First-principles data

Mg₅Al₆O₁₄ (space group P1) by r²SCAN → ρ 3.60 g/cc, cohesive energy (E_coh) 5.94 eV/atom
rock-salt sodium chloride (space group Fm3̄m), +2.25% (110) biaxial strain by GGA-PBEsol → ρ 2.135 g/cc, average distance from each atom to its closest neighbor 2.816 Å, shortest Na–neighbor distance in the first coordination shell 2.816 Å, largest Na–ligand distance in the first coordination shell 2.868 Å, lattice strain Δd/d0 of the (110) planes -1.527 % [lab value: unstrained NaCl (halite, Fm-3m): density 2.17 g/cm³ (298 K)]
Ag3Ge2 (space group Imma) by r²SCAN → ρ 7.94 g/cc, ΔE vs. competing phases 21 meV/atom, cohesive energy (E_coh) 3.25 eV/atom, density of states at the Fermi energy 0.17 per eV per atom
VMnRuZn (space group F-43m) by r²SCAN → ρ 8.47 g/cc
Tc₃Ru (space group P6₃/mmc) by r²SCAN → ρ 11.70 g/cc, ΔE vs. competing phases -2 meV/atom, cohesive energy (E_coh) 6.31 eV/atom, density of states at the Fermi energy 0.89 per eV per atom
Zr₂Fe₂Sn (space group P4/mbm) by GGA-PBEsol → ρ 8.09 g/cc, ΔE vs. competing phases 144 meV/atom, density of states at the Fermi energy 0.90 per eV per atom
lithium ruthenate (space group C2/m) by r²SCAN → ρ 5.18 g/cc, ΔE vs. competing phases -7 meV/atom, cohesive energy (E_coh) 4.71 eV/atom, density of states at the Fermi energy 0.02 per eV per atom
amorphous (B₂O₃)₀.₃₅₁(MgO)₀.₂₇(CaO)₀.₁₈₉(ZrO₂)₀.₁₈₉ by r2SCAN+rVV10 (remark: a learned potential made the glass) → mass density 3.152 g/cc, E 75.430 GPa, avg. CN of cations 4.545, bond length averaged over all bonds 1.907 Å, ΔEf -2.948 eV/atom
amorphous (Bi₂O₃)₀.₄₉₁(Ga₂O₃)₀.₁₉₄(Ta₂O₅)₀.₁₆₇(PbO)₀.₁₄₈ by r2SCAN+rVV10 (remark: a learned potential made the glass) → mass density 7.887 g/cc, E 53.972 GPa, avg. CN of cations 5.171, bond length averaged over all bonds 2.175 Å, ΔEf -1.861 eV/atom
amorphous Ge39Sn8Te53 by r2SCAN+rVV10 (remark: a learned potential made the glass) → mass density 5.61 g/cc
ZnBeGeSiN₄ (space group I4̄) by r²SCAN → ρ 4.93 g/cc, ΔE vs. competing phases 39 meV/atom, cohesive energy (E_coh) 4.95 eV/atom
BiNb₂O₇ (space group Cc) by r2SCAN+rVV10 → ρ 6.73 g/cc, ΔE vs. competing phases 53 meV/atom, cohesive energy (E_coh) 5.99 eV/atom
Ba₂SrFeN₃ (space group P2₁/m) by r²SCAN → ρ 5.41 g/cc, ΔE vs. competing phases 100 meV/atom, cohesive energy (E_coh) 4.22 eV/atom
HfCrPt₄ (space group Pmmm) by GGA-PBEsol (remark: not the ground state) → ρ 18.29 g/cc, average distance from each atom to its closest neighbor 2.728 Å, lattice constant a 2.864 Å, b 3.780 Å, length of lattice vector c 8.476 Å, average Cr-site bond length (12 nearest neighbors) 2.752 Å
amorphous Ge₅₀S₃₀Ga₂₀ by r2SCAN+rVV10 (remark: a learned potential made the glass) → mass density 4.40 g/cc
amorphous Cu57Ta37Zr6 by r²SCAN (remark: a learned potential made the glass; the alloy has partly unmixed) → mass density 12.1 g/cc